DFT results

When Ca2B2O5 in P21/c is calculated with r2SCAN meta-GGA, the electron band mass is 0.54 m_e.
When RbFeF3 in P-1 is calculated with r2SCAN+U, the ρ is 4.27 g/cm3 and the signed distance to the hull of all other phases (positive above) is 33 meV/atom.
We ran r2SCAN+rVV10, from the optical spectrum on ZnBiF6 in P4/m and found that its intraband plasma frequency is 2.05 eV.
We ran DD-r2SCANH with spin-orbit coupling on Li2RbF3 in Pbcn and found that its energy by which the lowest direct gap exceeds the band gap with the DD-r2SCANH functional is 0.00 eV.
We ran r2SCAN+U on Mo3Fe2O12 in Pm and found that its ρ is 2.89 g/cm3.
We ran r2SCAN meta-GGA on HfLu2CaO6 in Pmn21 (no spin) and found that its E_form is -3.58 eV per atom.
When La4O4SeS in C2/m is calculated with DFT (PBEsol), the E_form is -3.21 eV per atom.
When Ba2NF in R-3m (gap: own, wavelength: 589, thickness: 500) is calculated with r2SCAN+rVV10 with independent particles and r2SCAN+rVV10's gap, where absorption reaches 1 per μm, the absorption onset (α = 1 μm⁻¹) is 1.33 eV.
When SnPbI4 in P2/m is calculated with vdW-DF-cx, the ρ is 5.66 g/cm3 and the signed distance to the hull of all other phases (positive above) is 0 meV/atom.
We ran r2SCAN+U on VO in Cmcm and found that its ρ is 5.56 g/cm3 and its signed distance to the hull of all other phases (positive above) is 36 meV/atom. Experimentally, VO (Fm-3m) has a density of 5.55 g/cm³ (298 K).
We ran r2SCAN meta-GGA on InCa5Ge2 in I4/mcm and found that its ρ is 3.26 g/cm3 and its atomization energy per atom is 3.23 eV per atom.
When CsSb2Se4 in P-1 is calculated with r2SCAN+rVV10, the E_form is -0.61 eV per atom.
We ran DFT (PBE) on zinc-blende AlAs in F-43m and found that its bulk modulus K is 67 GPa. In experiments on AlAs (F-43m), the bulk modulus is 77 GPa (zincblende).
When an In dopant on a Mo site in MoTiSe4 in P-6m2 (1 in 4) is calculated with PET-OMAD-S (machine-learned potential) (remark: doubtful: it includes the strain energy of another functional's geometry), the substitutional energy is 3.50 eV.
We ran r2SCAN meta-GGA on NaCl-type ZrS and found that its ρ is 5.74 g/cm3, its signed distance to the hull of all other phases (positive above) is 298 meV/atom, its atomization energy per atom is 5.88 eV per atom and its density of states at the Fermi level is 0.66 per eV per atom.
We ran HSE06 hybrid DFT on BaBH4Br in R3m and found that its calculated direct gap E_g^dir is 6.35 eV.